First-principles data

[DFT-LDA] AlTa3B8 [#191]: unit-cell volume = 104.9 Å³, number of atoms in the cell = 12, volume per atom = 8.741 Å³
[HSEsol] perovskite ScPrO3: unit cell volume = 255.6 Å³, number of formula units Z = 4
[r2SCAN meta-GGA] Hg2Ca3AsP3 [#8]: cell volume V (Z = 2) = 409.2 Å³, volume per atom = 22.73 Å³
[r2SCAN meta-GGA] MgMnBi2S4Cl2 [C2/m] (remark: not the ground state): unit cell volume (Z = 2) = 458.1 Å³, volume per atom = 22.90 Å³
[r2SCAN+SOC] Pb2GeSn [#166]: cell volume (hexagonal axes) = 845.4 Å³, number of formula units Z = 6
[r2SCAN meta-GGA] Ag3KS2 [#164]: cell volume = 164.5 Å³, number of atoms in the cell = 6, volume per atom = 27.42 Å³
[DFT (PBEsol)] Ba2P [#225]: unit cell volume = 429.8 Å³, number of atoms in the cell = 12
[HSE06+D3(BJ)] MoVS4 [#6]: unit cell volume = 95.78 Å³, number of atoms in the cell = 6
[rSCAN] LaO2 [#225]: unit cell volume = 189.0 Å³, number of atoms in the cell = 12
[PET-OMat-S (machine-learned potential)] Ag6SeO6 [#148]: conventional cell volume (hexagonal axes, 39 atoms) = 564.2 Å³, volume per atom = 14.47 Å³
[r2SCAN meta-GGA] Na2Zn2Si2O7 [Ama2]: unit-cell volume (Z = 4) = 638.6 Å³
[LAK] Nb [#229]: cell volume = 38.66 Å³, number of atoms in the cell = 2
[r2SCAN meta-GGA] CuPd5Au6In4 [Fmmm]: unit cell volume (64 atoms) = 1085 Å³, volume per atom = 16.96 Å³
[DFT (PBEsol)] In2ScYN4 [#166]: volume of the conventional unit cell (hexagonal axes, Z = 3) = 303.1 Å³
[DFT (PBEsol)] Al2Ti5 [#12]: unit cell volume = 226.1 Å³, number of formula units Z = 2
[DFT (PBEsol)] ZrSi5C3Ge3 [#156]: unit cell volume = 175.5 Å³, number of formula units Z = 1, volume per atom = 14.62 Å³
[DFT (PBEsol)] Sn6Ge7Pb3 [Pm]: unit cell volume (16 atoms) = 486.2 Å³, volume per atom = 30.39 Å³
[DFT (PBEsol)] YRbO2 [#194]: unit cell volume = 133.1 Å³, number of atoms in the cell = 8
[LAK] MnTiSrBaSe6 [#156]: cell volume = 268.0 Å³, number of atoms in the cell = 10
[r2SCAN meta-GGA] Zn3AuAg4 [#25]: volume of the unit cell = 129.4 Å³, number of formula units Z = 1, volume per atom = 16.17 Å³
[r2SCAN meta-GGA] SnIn3N4 [#215]: unit-cell volume (Z = 1) = 126.8 Å³
[r2SCAN meta-GGA] ordered Y2CSe0.5S0.5 [#187]: unit cell volume = 158.2 Å³, number of atoms in the cell = 8
[DFT (PBEsol)] VAlLiP3 [#40]: unit cell volume (Z = 4) = 436.9 Å³
[MACE-MPA-0 (machine-learned potential)] CuKS [#63]: volume of the unit cell (12 atoms) = 269.5 Å³
[DFT (PBEsol)] NbMn3Na2O8 [#166] (remark: not the ground state): cell volume (hexagonal axes, Z = 3) = 492.8 Å³, volume per atom = 11.73 Å³
[r2SCAN+U+rVV10] NiZnSb2O5 [#14]: cell volume = 581.4 Å³, number of atoms in the cell = 36
[PET-OMat-S (machine-learned potential)] Cu4Co [#166]: cell volume (hexagonal axes) = 173.9 Å³, number of atoms in the cell = 15, volume per atom = 11.59 Å³
[r2SCAN meta-GGA] ordered AgAuGa0.4Al6.6N7 [#156]: unit cell volume (80 atoms) = 914.4 Å³
[r2SCAN meta-GGA] BaLi2Si2O6 [#4]: unit cell volume = 284.0 Å³, number of atoms in the cell = 22
[r2SCAN+U] MnCoMgF6 [#30]: cell volume V (36 atoms) = 422.6 Å³
[DFT (PBE)] Nb5Eu2O9 [#123]: conventional cell volume = 209.9 Å³, number of atoms in the cell = 16
[r2SCAN+U] Sn3MnLi2O8 [#14]: cell volume V (56 atoms) = 692.7 Å³